DFT results

| Compound | Symmetry | Theory | Reflectance (450 nm) [%] | Reflectance (550 nm) [%] | Reflectance (633 nm) [%] | Reflectance (650 nm) [%] |
|---|---|---|---|---|---|---|
| monoclinic Sc$_2$Ru$_2$Si$_2$C | C2/m | r2SCAN | 45 | 49 | 48 | 48 |
| tetragonal perovskite SrCrO$_3$ | - | r²SCAN+U | 19 | 19 | 15 | 15 |
| Sr2GeSi2 | C2/m | r2SCAN | 42 | 42 | 40 | 41 |
| tetragonal La$_3$PdZn$_2$ | P4/mmm | r2SCAN | 56 | 56 | 57 | 58 |
| NiRh2 | P4/nmm | r2SCAN | 75 | 77 | 80 | 80 |
| rhombohedral Pd$_2$PtAg | R-3m | r2SCAN | 63 | 64 | 69 | 69 |
| tetragonal LaMnCuGe$_2$ | I-4m2 | r2SCAN | 48 | 48 | 49 | 49 |
| Co5Ge7 | I4mm | r2SCAN | 46 | 47 | 48 | 48 |
| Ta3Nb3Sn2 | Pmm2 | r2SCAN | 52 | 55 | 56 | 56 |
| cubic ordered Hf$_{0.5}$Ti$_{0.5}$Fe$_2$ | F-43m | r2SCAN | 53 | 65 | 62 | 62 |
| orthorhombic Ni$_8$Si$_2$As | Immm | r2SCAN | 47 | 56 | 62 | 64 |
| Ti4MoBi | C2/m | r2SCAN | 54 | 54 | 55 | 55 |
| Ca2Ir4CuGe3 | P-4m2 | r2SCAN | 47 | 58 | 57 | 57 |
| TiFeIr4Zn2 | P4/mmm | r2SCAN | 58 | 57 | 56 | 57 |
| tetragonal CaMg$_2$Zn | P4/nmm | r2SCAN | 77 | 83 | 81 | 81 |
| tetragonal Ba$_2$MgAg$_3$In$_4$ | P-4m2 | r2SCAN | 48 | 58 | 68 | 69 |